According to DFT-r2SCAN, Ba₂Ge₂Si (space group C2/m) has a resistivity–mean free path product along the worst axis of 120 ×10⁻¹⁶ Ω m².

At the DFT-r2SCAN level, Sr2Ir2Al (space group C2/c) shows a resistivity–mean free path product along the worst axis of 37.1 ×10⁻¹⁶ Ω m².

At the DFT-r2SCAN level, In₃Rh₂Ti₃ (space group P6̄2m) shows a resistivity–mean free path product along the worst axis of 46.2 ×10⁻¹⁶ Ω m².

At the DFT-r2SCAN level, Ag₈As₄Ba (space group I4/m) shows a resistivity–mean free path product along the worst axis of 80.7 ×10⁻¹⁶ Ω m².

At the DFT-r2SCAN level, Sc₅Ta (space group Amm2) shows a resistivity–mean free path product along the worst axis of 34.1 ×10⁻¹⁶ Ω m² and a spin polarization P of the electric current of -3 %.

According to DFT-r2SCAN, CaPd₂Sb (space group R3̄m) has a resistivity–mean free path product along the worst axis of 32.4 ×10⁻¹⁶ Ω m².

At the DFT-r2SCAN level, FePdPtZn (space group I4̄m2) shows a resistivity–mean free path product along the worst axis of 18.6 ×10⁻¹⁶ Ω m² and a spin polarization P of the electric current of 89 %.

At the DFT-r2SCAN level, Ca₃P₂Zn₄ (space group P6̄2m) shows a resistivity–mean free path product along the worst axis of 89.3 ×10⁻¹⁶ Ω m².